r²SCAN run on KHf2N3 in P-3m1, No. 164 finished: unit cell volume (6 atoms) = 82.67 Å³
PET-OMat-S (machine-learned potential) run on Cd4SeTe3 in Pm, No. 6 finished: cell volume = 277.3 Å³, number of formula units Z = 1
SevenNet-l3i5 (machine-learned potential) run on Mg4SSe3 in Amm2 finished: cell volume = 415.7 Å³, number of formula units Z = 2, volume per atom = 25.98 Å³
GGA-PBE run on Ge4SSe3 in Pmmm, No. 47 finished: cell volume V = 176.5 Å³, number of formula units Z = 1
r2SCAN+U run on Ca4Cu5O10 in Cmme finished: volume of the conventional unit cell (Z = 4) = 928.0 Å³
r2SCAN+rVV10 run on AlOF in Pnma, No. 62 finished: cell volume = 366.1 Å³, number of atoms in the cell = 36
BLYP run on La2NiZnS6 in R-3 finished: unit cell volume (hexagonal axes) = 655.2 Å³, number of formula units Z = 3
GGA-PBE run on β-B2O3 in Cmc21 finished: volume of the unit cell (20 atoms) = 153.2 Å³
r²SCAN run on Au6Al2Ge in C2/m, No. 12 finished: unit-cell volume (Z = 2) = 326.5 Å³
GGA-PBE run on AlTaO4 in C2/m, No. 12 finished: unit-cell volume (Z = 4) = 290.0 Å³
r2SCAN+U run on Bi2Mn13Al4Si2O28 in C2/m finished: volume of the unit cell = 1159 Å³, number of atoms in the cell = 98
r²SCAN run on YPtGe in Pnma, No. 62 finished: unit cell volume = 232.4 Å³, number of atoms in the cell = 12
MEAM (force field) run on fcc Ir finished: cell volume V (4 atoms) = 56.62 Å³, volume per atom = 14.16 Å³
r²SCAN run on Sr2Ca3Pt2 in C2/m, No. 12 finished: volume of the conventional unit cell (14 atoms) = 439.2 Å³
HSEsol run on CsPtH2 in Cmcm, No. 63 finished: volume of the unit cell = 350.7 Å³, number of atoms in the cell = 16
OFR2 run on HfV2N in P4/nmm, No. 129 finished: unit cell volume (Z = 2) = 100.6 Å³, volume per atom = 12.57 Å³
rSCAN run on hexagonal close-packed Ru finished: volume of the unit cell (2 atoms) = 26.94 Å³
PBE+D3(BJ) run on CdI2-type SnSe2 finished: unit cell volume (3 atoms) = 76.30 Å³
r²SCAN run on Ga2ZrO3 in P2_1/c, No. 14 finished: cell volume (Z = 12) = 996.5 Å³
DFT-LDA run on Li2SnN2 in P-3m1, No. 164 finished: cell volume = 48.66 Å³, number of formula units Z = 1, volume per atom = 9.731 Å³
r²SCAN run on Cd3SiO5 in P4/nmm, No. 129 finished: volume of the conventional unit cell = 232.9 Å³, number of formula units Z = 2
GGA-PBEsol run on Fe2Co2Ni3Au5 in Cm, No. 8 finished: cell volume V (Z = 2) = 322.9 Å³, volume per atom = 13.45 Å³
r²SCAN run on Ca4AuSb3 in C2/c, No. 15 finished: unit cell volume (Z = 4) = 1037 Å³
GGA-PBE run on delafossite CuAlO2 in R-3m, No. 166 finished: cell volume V (hexagonal axes) = 123.4 Å³, number of atoms in the cell = 12